r2SCAN+rVV10 and r2SCAN predicts that Bi2O2Sr5 (P4/mmm) has a Froehlich coupling parameter of the electron polaron of 0.995, an e⁻ polaron binding energy of 27 meV, a polaron mass for electrons of 0.27 mₑ, an αh of 1.04, a binding energy of the hole polaron of 27 meV and a polaron effective mass mp* (holes) of 0.36 mₑ. r²SCAN predicts that P5Sc (P21/m) has a Froehlich coupling parameter of the electron polaron of 0.114, an e⁻ polaron binding energy of 3.5 meV, a polaron mass for electrons of 0.42 mₑ, an αh of 0.151, a binding energy of the hole polaron of 4.6 meV and a polaron effective mass mp* (holes) of 0.74 mₑ. r²SCAN gives silver(I) sulfite (P21/c) a Froehlich coupling parameter of the electron polaron of 4.32, an e⁻ polaron binding energy of 133 meV, an αh of 4.07, a binding energy of the hole polaron of 125 meV, a polaron effective mass mp* (holes) of 4.6 mₑ and a mean longitudinal optical phonon energy of 29 meV. r2SCAN+rVV10 and r2SCAN gives Ba5As2O2 (Ima2) a Froehlich coupling parameter of the electron polaron of 1.44, an e⁻ polaron binding energy of 37 meV, a polaron mass for electrons of 0.41 mₑ and a mean longitudinal optical phonon energy of 25 meV. r²SCAN predicts that BaGaLaO4 (P212121) has a Froehlich coupling parameter of the electron polaron of 2.78, an e⁻ polaron binding energy of 152 meV, a polaron mass for electrons of 1.2 mₑ and a mean longitudinal optical phonon energy of 53 meV. r²SCAN gives caesium hexafluorogermanate (Fm-3m) a Froehlich coupling parameter of the electron polaron of 5.58, an αh of 40.9 and a mean longitudinal optical phonon energy of 26 meV. r²SCAN gives CaSnSiO5 (C2/c) a Froehlich coupling parameter of the electron polaron of 3.02, an e⁻ polaron binding energy of 151 meV, a polaron mass for electrons of 0.83 mₑ, an αh of 8.26 and a mean longitudinal optical phonon energy of 48 meV. r²SCAN gives BiO4Zr (P-1) a Froehlich coupling parameter of the electron polaron of 2.24, an e⁻ polaron binding energy of 147 meV, a polaron mass for electrons of 1.7 mₑ, an αh of 3.29, a binding energy of the hole polaron of 220 meV and a polaron effective mass mp* (holes) of 5.0 mₑ. r²SCAN predicts that neodymium oxide bromide (P4/nmm) has a Froehlich coupling parameter of the electron polaron of 2.86, an e⁻ polaron binding energy of 108 meV, a polaron mass for electrons of 1.4 mₑ, an αh of 4.33 and a binding energy of the hole polaron of 169 meV. r2SCAN+rVV10 and r2SCAN predicts that LiC5H3O2N4·2H2O (P1) has a Froehlich coupling parameter of the electron polaron of 2.86, an e⁻ polaron binding energy of 258 meV, an αh of 4.53 and a mean longitudinal optical phonon energy of 87 meV. r²SCAN predicts that B3Ba3ClO9Pb2 (C2221) has a Froehlich coupling parameter of the electron polaron of 5.90, an αh of 4.32, a binding energy of the hole polaron of 186 meV, a polaron effective mass mp* (holes) of 3.2 mₑ and a mean longitudinal optical phonon energy of 40 meV. r²SCAN predicts that NASICON-type NaO12P3Sn2 (R-3) has a Froehlich coupling parameter of the electron polaron of 2.62, an e⁻ polaron binding energy of 170 meV, a polaron mass for electrons of 0.87 mₑ and a mean longitudinal optical phonon energy of 63 meV.